Calculated properties

r2SCAN run on tetragonal CuPt12Re3 (P4/mmm) finished: volume of the conventional unit cell = 238.4 Å³, number of formula units Z = 1
PET-MAD-S 1.6 (machine-learned potential) run on tetragonal Zr3HfC4 (P4/mmm) finished: volume of the conventional unit cell = 104.0 Å³, number of atoms in the cell = 8, volume per atom = 13.01 Å³
r²SCAN+rVV10 run on rhombohedral Ag3CeCl8 (R-3m) finished: volume of the conventional unit cell (hexagonal axes) = 908.3 Å³, number of atoms in the cell = 36
PET-MAD-S 1.6 (machine-learned potential) run on triclinic Sn2SrBa3Te6 (P1) (remark: doubtful: the cells may differ in a second way, such as a distortion that only some of them made, so their differences needn't come from the stated change) finished: volume of the conventional unit cell = 477.1 Å³, number of atoms in the cell = 12, volume per atom = 39.76 Å³